Calculated properties

Formula & Symmetry & System & Method & Remark & Result & experiment \\
\hline
RuNiFe₂P₂ & Pmc2₁, orthorhombic & - & r2SCAN meta-GGA & - & density of states at the Fermi energy 0.40 per eV per atom & - \\
Tl₂Ni(H₂P₂O₇)₂·2H₂O & P-1, triclinic & - & r²SCAN+U+rVV10 & - & enthalpy of formation -1.7 eV atom⁻¹ & - \\
Ca₄NaB₃N₆ & Im-3m, cubic & - & DFT-LDA & - & volume 13 Å^3/atom & - \\
Co2Ni3Ru3Ge2Si6 & P1 & - & HSE06 hybrid DFT & doubtful: it includes the strain energy of another functional's geometry & enthalpy of formation -0.5 eV atom⁻¹ & - \\
TiAl3 & I4/mmm & at 600 K & r2SCAN meta-GGA & - & 50% quantile of the κL-weighted phonon frequency distribution 196 cm-1; 90% quantile of the κL-weighted phonon frequency distribution 293 cm-1 & - \\
CoFr₄O₄ & C2/m, monoclinic & - & r²SCAN+U+rVV10 & - & average Bader volume of Fr 36.2 Å3; average Bader volume of Co 11.8 Å3; average Bader volume of O 15.8 Å3 & - \\
MnGeO3 & C2/c & - & r²SCAN+U & without scattering by spins & a-axis lattice thermal conductivity κ_lat at 300 K (r2SCAN+U, phonon BTE) 4.99 W/m·K; b-axis κL at 300 K from the phonon BTE with r2SCAN+U 4.54 W/m·K; κph ∥ c (300 K, BTE, r2SCAN with Hubbard U) 6.53 W/m·K; phonon thermal conductivity κph in the direction where it is highest, from the Boltzmann equation with r2SCAN+U at 300 K 7.59 W/m·K; κl,avg (300 K, isotopically pure, BTE, r²SCAN+U) 5.56 W/m·K & - \\
Mo₆AgTe₆ & C2/m, monoclinic & (001) face, terminated by half a layer of Ag over Te & r²SCAN+rVV10 & - & surface relaxation Δz of the outer Ag atoms (relative to the slab center, outward positive) -0.47 angstrom & - \\
Mn₃NdBa₄O₁₂ & R-3m, rhombohedral & - & r²SCAN+U & - & density 6.06 g/cm^3 & - \\
hexagonal Ru(0001)/wolframite NiWO₄(120) stack & - & - & r²SCAN+rVV10 & - & minimum atom–atom distance between film and substrate 2.11 angstrom; potential step due to the interface dipole -0.21 eV & - \\
VTiSb & I4/mmm, tetragonal & - & r2SCAN meta-GGA & - & average Bader volume of Ti 12.2 Å3; average Bader volume of V 13.2 Å3; average Bader volume of Sb 28.3 Å3 & - \\
V₂RbPS₁₀ & Pc, monoclinic & - & r²SCAN+rVV10 & - & E_hull 0.0 meV/atom; crystal binding energy relative to isolated atoms 3.98 eV atom⁻¹; density 2.85 g/cm^3 & - \\
ordered SrSe₀.₇₅S₀.₂₅ & R-3m, rhombohedral & V_Se, Wyckoff site 6c, atomic coordinates 0, 0, 0.25 & r²SCAN+rVV10 with HSE06 band edges & further charges may be stable & unpaired electron number in the q = +2 state 0.00; unpaired electron number in the q = +1 state 1; unpaired electron number in the q = 0 state 0.00 & - \\
Cr₅MgS₈ & F-43m, cubic & - & r²SCAN-L & - & volume 18 Å^3/atom & - \\
Dy3SnC & Pm-3m & - & r2SCAN meta-GGA & - & density of states at the Fermi energy 0.40 per eV per atom & - \\
TiInPbI₆ & P1, triclinic & - & r²SCAN+U+rVV10 & - & site-projected magnetic moment of Ti 0.96 μ_B & - \\
Al₂NiCo₃ & Cm, monoclinic & -1.6% equibiaxial strain in (100) & HSEsol & - & magnetic moment 1.0 Bohr magnetons per atom & - \\
a-Ta₀.₇₆Ti₀.₁₄Si₀.₁O₂.₃₈ & - & - & r²SCAN+rVV10 & a learned potential made the glass & optical relative permittivity ε_opt 4.21; ε_static 18.1 & - \\
GdCeSe₄S₂ & Amm2, orthorhombic & - & r²SCAN+rVV10 & - & net magnetization 0.49 T; spin polarization P at the Fermi energy 57 % & - \\
CuBi₂F₁₁ & P-1, triclinic & - & r²SCAN+U & - & fluorine 2p occupation number per atom 5.6; band center ε_2p − E_VBM of occupied F states -3.01 eV & - \\
K3YI6 & R-3 & - & HSE06 hybrid DFT & - & density 3.295 g/cm^3; mean NN distance 3.189 angstrom; lattice constant a 8.883 angstrom; unit-cell edge length c 21.41 angstrom; average distance d_avg from K to the 6 nearest atoms 3.589 angstrom & - \\
amorphous As28Ge23Se32S17 & - & - & r²SCAN+rVV10 & a learned potential made the glass; this method failed its lab check; its conductivities tend to be low & thermal conductivity (Allen-Feldman, 300 K) 0.157 W/m·K; Dth at 300 K 0.115 mm²/s & - \\
GaAl3P4 & P-43m & holes & PBEsol on HSE06 bands + SOC & - & drift mobility μd at T = 300 K 120 cm² V⁻¹ s⁻¹; density-of-states-weighted mobility at 300 K 200 cm² V⁻¹ s⁻¹; diffusion coefficient D at 300 K 3.1 cm²/s; momentum scattering time (300 K) 45 fs; percentage of resistivity due to acoustic-phonon scattering, rounded to the nearest 5 percent 30; conductivity effective mass at 300 K 0.64 mₑ & - \\
Cu₃Tb₃Sb₄ & I-43d, cubic & (211) face, terminated by Sb over Tb & r2SCAN meta-GGA & - & electron work function 3.8 eV & - \\
Tl₃K₂Cl₅ & C2/m, monoclinic & - & r²SCAN+rVV10 & - & volume 31 Å^3/atom & - \\
Hf2InC MAX phase & P63/mmc & - & r2SCAN meta-GGA & - & density 11.41 g/cm^3; mean NN distance 2.484 angstrom; lattice constant a 3.315 angstrom; unit-cell edge length c 14.79 angstrom; ⟨d⟩ from the In site to its 12 NNs 3.225 angstrom & density 11.57 g/cm³ (theoretical density from lattice parameters), a = 3.3, c = 14.73 Å (MAX phase) \\
MgBa₄Si₂N₆ & Fddd, orthorhombic & V_Ba, 16g (0.12, 0.12, 0.47) & r²SCAN with HSE06 band edges & further charges may be stable & FWHM at 300 K of the luminescence from electron capture by a centre of charge -1 0.51 eV & - \\
CuNiZr & I4mm, tetragonal & - & r2SCAN meta-GGA & - & 4d-projected local density of states at the Fermi level per eV per zirconium atom 0.57; 3d-projected local density of states at the Fermi level per eV per nickel atom 0.31; 3d-projected local density of states at the Fermi level per eV per copper atom 0.044 & - \\
2H-MoS₂ & - & C_S–Se_S & HSE06 hybrid DFT & shallow levels aren't counted & maximum stable charge 0 e & - \\
CoMgO₃ & P-1, triclinic & - & r²SCAN+U & - & modulus of elasticity in shear 100 GPa; Young's modulus (Y) 254 GPa; Poisson's ratio (μ) 0.27; density 4.65 g/cm^3; incompressibility K 183 GPa; A^U 0.06 & - \\
NbBiO₄ & I4₁/a, tetragonal & - & r²SCAN + SOC & - & valence-band spin-splitting energy 0.00 meV; α (VB spin splitting) 0.00 eV Å; SOC-induced conduction-band spin splitting 0.00 meV; conduction-band spin-splitting coefficient α 0.00 eV Å & - \\
PaCuSrS₄ & P2₁/m, monoclinic & - & r2SCAN meta-GGA & - & volume 22 Å^3/atom & - \\